{"formula": "CsRbGeOSe2", "sg": "#2", "xc": "r2SCAN+rVV10", "E_above_hull [meV atom⁻¹]": 1, "atomization energy per atom [eV atom⁻¹]": 3.71, "density [g cm⁻³]": 4.06}
{"formula": "EuTi(BO3)2", "sg": "#148", "xc": "DFT (r2SCAN)", "E_above_hull [meV atom⁻¹]": 6, "atomization energy per atom [eV atom⁻¹]": 6.66, "density [g cm⁻³]": 4.75}
{"formula": "NaAuS2", "sg": "#14", "xc": "DFT (r2SCAN)", "E_above_hull [meV atom⁻¹]": 0.0, "atomization energy per atom [eV atom⁻¹]": 3.23, "density [g cm⁻³]": 5.53, "formation energy with SOC [eV atom⁻¹]": -0.640}
{"formula": "CoGeTe3", "sg": "#148", "xc": "r2SCAN+rVV10", "E_above_hull [meV atom⁻¹]": 39, "atomization energy per atom [eV atom⁻¹]": 3.42, "density [g cm⁻³]": 6.65, "formation energy with SOC [eV atom⁻¹]": -0.099}
{"formula": "Ca2(OH)2IBr", "sg": "#8", "xc": "DFT (r2SCAN)", "E_above_hull [meV atom⁻¹]": 6, "atomization energy per atom [eV atom⁻¹]": 4.23, "density [g cm⁻³]": 3.32, "formation energy with SOC [eV atom⁻¹]": -2.088}
{"formula": "KAgHfTe3", "sg": "#11", "xc": "r2SCAN+rVV10", "E_above_hull [meV atom⁻¹]": 0.0, "atomization energy per atom [eV atom⁻¹]": 3.95, "density [g cm⁻³]": 6.47, "formation energy with SOC [eV atom⁻¹]": -0.897}
{"formula": "lead dihydroxide", "sg": "#8", "xc": "DFT (r2SCAN)", "E_above_hull [meV atom⁻¹]": 62, "atomization energy per atom [eV atom⁻¹]": 3.70, "density [g cm⁻³]": 6.53, "formation energy with SOC [eV atom⁻¹]": -1.008, "expt.": "Pb(OH)2 (phase not stated): density = 5.69 g/cm³, formation enthalpy = -515.9 kJ/mol (298 K)"}
{"formula": "CsNa2Pb2Br7", "sg": "I4/mmm", "xc": "r2SCAN+rVV10", "E_above_hull [meV atom⁻¹]": 42, "atomization energy per atom [eV atom⁻¹]": 3.09, "density [g cm⁻³]": 4.65, "formation energy with SOC [eV atom⁻¹]": -1.408}
{"formula": "Sr2EuSbO6", "sg": "R-3", "xc": "DFT (r2SCAN)", "E_above_hull [meV atom⁻¹]": 8, "atomization energy per atom [eV atom⁻¹]": 5.26, "density [g cm⁻³]": 6.25, "formation energy with SOC [eV atom⁻¹]": -2.732, "expt.": "Sr2EuSbO6 (tetragonal): density = 6.3 g/cm³"}
{"formula": "CsCuScF6", "sg": "#74", "xc": "r2SCAN+U", "E_above_hull [meV atom⁻¹]": 0.0, "density [g cm⁻³]": 3.96}
{"formula": "BaHfS3", "sg": "Pnma", "xc": "DFT (r2SCAN)", "E_above_hull [meV atom⁻¹]": 0.0, "atomization energy per atom [eV atom⁻¹]": 5.59, "density [g cm⁻³]": 5.59, "formation energy with SOC [eV atom⁻¹]": -2.137}
{"formula": "CsK2CoO2", "sg": "I4/mmm", "xc": "DFT (r2SCAN)", "E_above_hull [meV atom⁻¹]": 0.0, "atomization energy per atom [eV atom⁻¹]": 3.35, "density [g cm⁻³]": 3.72}
{"formula": "C13H10BF2N3", "sg": "#9", "xc": "r2SCAN+rVV10", "E_above_hull [meV atom⁻¹]": 216, "atomization energy per atom [eV atom⁻¹]": 5.34, "density [g cm⁻³]": 1.55}
{"formula": "Li4Fe3Sn2V3O16", "sg": "#1", "xc": "r2SCAN+U", "E_above_hull [meV atom⁻¹]": 42, "density [g cm⁻³]": 4.77, "formation energy with SOC [eV atom⁻¹]": -2.135}
{"formula": "KVMo2O8", "sg": "#15", "xc": "r2SCAN+U", "E_above_hull [meV atom⁻¹]": 3, "density [g cm⁻³]": 3.42}
{"formula": "Na2YBiS4", "sg": "P2/m", "xc": "DFT (r2SCAN)", "E_above_hull [meV atom⁻¹]": 1, "atomization energy per atom [eV atom⁻¹]": 4.06, "density [g cm⁻³]": 4.20, "formation energy with SOC [eV atom⁻¹]": -1.465}
{"formula": "C14H13F3O5", "sg": "#2", "xc": "r2SCAN+rVV10", "E_above_hull [meV atom⁻¹]": 265, "atomization energy per atom [eV atom⁻¹]": 4.94, "density [g cm⁻³]": 1.67}
{"formula": "CsNpSbO6", "sg": "Imma", "xc": "r2SCAN+U", "E_above_hull [meV atom⁻¹]": 0.0, "density [g cm⁻³]": 6.36}
{"formula": "ZrRuZn4", "sg": "#216", "xc": "DFT (r2SCAN)", "E_above_hull [meV atom⁻¹]": 0.0, "atomization energy per atom [eV atom⁻¹]": 3.37, "density [g cm⁻³]": 8.72}
{"formula": "gallium trifluoride", "sg": "#204", "xc": "DFT (r2SCAN)", "E_above_hull [meV atom⁻¹]": 9, "atomization energy per atom [eV atom⁻¹]": 4.26, "density [g cm⁻³]": 4.33, "expt.": "GaF3 (R-3c): cohesive energy = 4.35 eV per atom (heats of formation), density = 4.47 g/cm³ (298 K)"}
{"formula": "C13H19N5O3", "sg": "#2", "xc": "r2SCAN+rVV10", "E_above_hull [meV atom⁻¹]": 154, "atomization energy per atom [eV atom⁻¹]": 4.68, "density [g cm⁻³]": 1.39}
{"formula": "K3InI4", "sg": "Cmmm", "xc": "r2SCAN+rVV10", "E_above_hull [meV atom⁻¹]": 21, "atomization energy per atom [eV atom⁻¹]": 2.78, "density [g cm⁻³]": 3.60, "formation energy with SOC [eV atom⁻¹]": -1.364}
{"formula": "HSQ", "sg": "#148", "xc": "r2SCAN+rVV10", "E_above_hull [meV atom⁻¹]": 35, "atomization energy per atom [eV atom⁻¹]": 5.20, "density [g cm⁻³]": 2.09, "expt.": "density = 1.88 g/cm³ (293 K)"}
{"formula": "TlInSn2Cl8", "sg": "#2", "xc": "r2SCAN+rVV10", "E_above_hull [meV atom⁻¹]": 36, "atomization energy per atom [eV atom⁻¹]": 3.15, "density [g cm⁻³]": 4.29, "formation energy with SOC [eV atom⁻¹]": -1.256}